Simulation summary

We ran r2SCAN with HSE06 band edges on a vacancy on the N sublattice in Hf$_{2}$(CN$_{2}$)N$_{2}$ in P$\bar{3}$m1, #164 (Wyckoff 2d, x = 1/3, y = 2/3, z = 0.61, equilibrium with the decomposition phases) (remark: further charges may be stable) and found that its formation energy with Fermi level at valence band top (charge +3) is -1.70 eV, its formation energy with Fermi level at valence band top (charge +2) is -0.67 eV, its formation energy with Fermi level at valence band top (charge +1) is 0.82 eV, its formation energy with Fermi level at valence band top (charge 0) is 3.96 eV, its formation energy with Fermi level at valence band top (charge -1) is 7.12 eV and its formation energy with Fermi level at valence band top (charge -2) is 10.60 eV.
We ran r2SCAN+rVV10 with HSE06 band edges on a S antisite on the Se site in ordered MoSe$_{0.5}$S$_{1.5}$ in P3m1, #156 (Δμ at the growth limit of lowest defect ΔH$_{f}$) and found that its formation energy with Fermi level at valence band top (charge 0) is -0.07 eV.
We ran r2SCAN with HSE06 band edges on an Er substitutional on Zn in ZnCN$_{2}$ in I$\bar{4}$2d, #122 (reservoirs: phases into which the host would decompose) and found that its formation energy with Fermi level at valence band top (charge +1) is -1.07 eV, its formation energy with Fermi level at valence band top (charge 0) is 2.67 eV and its formation energy with Fermi level at valence band top (charge -1) is 6.01 eV.
When a Li substitutional on Hg in Hg$_{2}$P$_{2}$O$_{7}$·2H$_{2}$O in P$\bar{1}$, #2 (chemical potentials from equilibrium with the compound's decomposition products, position 2i, (x, y, z) = (0.19, 0.23, 0.02)) is calculated with r2SCAN with HSE06 band edges (remark: further charges may be stable), the formation energy with Fermi level at valence band top (charge 0) is 1.44 eV and the formation energy with Fermi level at valence band top (charge -1) is 2.81 eV.
We ran r2SCAN+rVV10 with HSE06 band edges on F on S's site in Sc2TeS2 in Immm (in the growth that favours it most) (remark: further charges may be stable) and found that its formation energy with Fermi level at valence band top (charge +1) is 0.14 eV and its formation energy with Fermi level at valence band top (charge 0) is 1.64 eV.
When a F substitutional on S in olivine-type Mg$_{2}$SiS$_{4}$ in Pnma, #62 (growth environment most conducive to this defect, lattice site 4c (0.41, 0.25, 0.26)) is calculated with r2SCAN with HSE06 band edges, the formation energy with Fermi level at valence band top (charge +1) is -0.78 eV, the formation energy with Fermi level at valence band top (charge 0) is 2.12 eV and the formation energy with Fermi level at valence band top (charge -1) is 4.68 eV.
We ran r2SCAN with HSE06 band edges on interstitial H in ordered In$_{0.125}$Ga$_{0.875}$N in Cm, #8 (Δμ at the growth limit of lowest defect ΔH$_{f}$) and found that its formation energy with Fermi level at valence band top (charge +1) is 0.18 eV and its formation energy with Fermi level at valence band top (charge -1) is 5.22 eV.
We ran r2SCAN+rVV10 with HSE06 band edges on Ag on Cu's site in AgCuAl2Te4 in I-42m (in the growth that favours it most) and found that its formation energy with Fermi level at valence band top (charge 0) is 0.17 eV.
We ran r2SCAN+rVV10 with HSE06 band edges on a Te substitutional on Bi in half-Heusler LaPdBi (Δμ at the growth limit of lowest defect ΔH$_{f}$) and found that its formation energy with Fermi level at valence band top (charge +1) is 0.12 eV and its formation energy with Fermi level at valence band top (charge 0) is 0.59 eV.
When a Cl substitutional on O in CaMg(AsO$_{4}$)F in C2/c, #15 (8f site at (0.18, 0.44, 0.92), most favorable growth conditions for the defect) is calculated with r2SCAN with HSE06 band edges, the formation energy with Fermi level at valence band top (charge +1) is -1.50 eV, the formation energy with Fermi level at valence band top (charge 0) is 2.78 eV and the formation energy with Fermi level at valence band top (charge -1) is 6.72 eV.
We ran r2SCAN+rVV10 with HSE06 band edges on a F substitutional on S in ordered Hg$_{0.5}$Cd$_{0.5}$S in Pmn2$_{1}$, #31 (lattice site 2a (0 0.42 0.12), growth environment most favourable for its incorporation) and found that its formation energy with Fermi level at valence band top (charge +1) is -0.02 eV, its formation energy with Fermi level at valence band top (charge 0) is 1.22 eV and its formation energy with Fermi level at valence band top (charge -1) is 2.48 eV.
We ran r2SCAN+rVV10 with HSE06 band edges on As on S's site in Zn4(P2S6)3 in C2/m (site 4i at 0.4 0 0.12, in the growth that favours it most) and found that its formation energy with Fermi level at valence band top (charge +1) is 0.66 eV, its formation energy with Fermi level at valence band top (charge 0) is 1.15 eV and its formation energy with Fermi level at valence band top (charge -1) is 2.95 eV.
When Ge on P's site in Ca5P8 in C2/m (site 4i at 0.45 0 0.34, in the growth that favours it most) is calculated with r2SCAN with HSE06 band edges, the formation energy with Fermi level at valence band top (charge +1) is 0.58 eV and the formation energy with Fermi level at valence band top (charge -1) is 0.99 eV.
We ran r2SCAN with HSE06 band edges on a vacancy on the Ti sublattice in Sr$_{6}$TiO$_{8}$ in Fm$\bar{3}$m, #225 (Δμ at the growth limit of lowest defect ΔH$_{f}$) and found that its formation energy with Fermi level at valence band top (charge +1) is 4.02 eV, its formation energy with Fermi level at valence band top (charge -1) is 6.36 eV, its formation energy with Fermi level at valence band top (charge -3) is 8.95 eV and its formation energy with Fermi level at valence band top (charge -4) is 11.13 eV.
When interstitial Li in Ge(SO3)2 in P21/c (in the growth that favours it most) is calculated with r2SCAN with HSE06 band edges, the formation energy with Fermi level at valence band top (charge +1) is -1.28 eV.
When Zn on Li's site in CsLiSO4 in Pnma (in the growth that favours it most) is calculated with r2SCAN with HSE06 band edges (remark: The perfect crystal gains by a distortion that a defect or a carrier set off in another calculation, so it is probably unstable at 0 K, and these numbers are for the undistorted form), the formation energy with Fermi level at valence band top (charge +1) is -2.53 eV, the formation energy with Fermi level at valence band top (charge 0) is 2.73 eV and the formation energy with Fermi level at valence band top (charge -1) is 7.40 eV.
When a W substitutional on Nb in CuNbS$_{3}$ in Pnma, #62 (Δμ at the growth limit of lowest defect ΔH$_{f}$) is calculated with r2SCAN with HSE06 band edges (remark: further charges may be stable), the formation energy with Fermi level at valence band top (charge +1) is 0.09 eV and the formation energy with Fermi level at valence band top (charge -1) is 1.86 eV.
When a vacancy on the Te sublattice in MgSn$_{5}$Te$_{6}$ in C2/m, #12 (Wyckoff 8j, (x, y, z) = (0.24, 0.16, 0.24), defect E$_{f}$ minimized over growth conditions) is calculated with r2SCAN+rVV10 with HSE06 band edges, the formation energy with Fermi level at valence band top (charge +2) is 1.48 eV.
When O vacancy in SrMgB2O5 in P21/c (site 4e at 0.15 0.62 0.87, in the growth that favours it most) is calculated with r2SCAN with HSE06 band edges, the formation energy with Fermi level at valence band top (charge +2) is -4.55 eV, the formation energy with Fermi level at valence band top (charge +1) is -1.05 eV, the formation energy with Fermi level at valence band top (charge 0) is 2.18 eV, the formation energy with Fermi level at valence band top (charge -1) is 8.29 eV and the formation energy with Fermi level at valence band top (charge -2) is 14.60 eV.
We ran r2SCAN with HSE06 band edges on interstitial Al in Y3AlO6 in Cmc21 (in the growth that favours it most) (remark: further charges may be stable) and found that its formation energy with Fermi level at valence band top (charge +3) is -7.54 eV.
We ran r2SCAN with HSE06 band edges on a N substitutional on Se in Zn$_{3}$BeSe$_{4}$ in I$\bar{4}$2m, #121 (Δμ at the growth limit of lowest defect ΔH$_{f}$) and found that its formation energy with Fermi level at valence band top (charge +1) is 3.57 eV, its formation energy with Fermi level at valence band top (charge 0) is 3.58 eV and its formation energy with Fermi level at valence band top (charge -1) is 3.67 eV.
When a vacancy on the Ga sublattice in δ-GaSe (lattice site 2a (0 0 0.08), growth environment most favourable for its incorporation) is calculated with r2SCAN+rVV10 with HSE06 band edges, the formation energy with Fermi level at valence band top (charge +1) is 2.22 eV and the formation energy with Fermi level at valence band top (charge -1) is 2.25 eV.
We ran r2SCAN with HSE06 band edges on C on N's site in Hf3O3N2 in Cm (site 2a at 0.62 0 0.69, in the growth that favours it most) (remark: further charges may be stable) and found that its formation energy with Fermi level at valence band top (charge +1) is 2.21 eV, its formation energy with Fermi level at valence band top (charge 0) is 3.12 eV and its formation energy with Fermi level at valence band top (charge -1) is 4.45 eV.
When a F interstitial in BaPbF$_{6}$ in R$\bar{3}$, #148 (Δμ at the growth limit of lowest defect ΔH$_{f}$) is calculated with r2SCAN with HSE06 band edges, the formation energy with Fermi level at valence band top (charge +1) is 0.55 eV, the formation energy with Fermi level at valence band top (charge 0) is 2.21 eV and the formation energy with Fermi level at valence band top (charge -1) is 4.76 eV.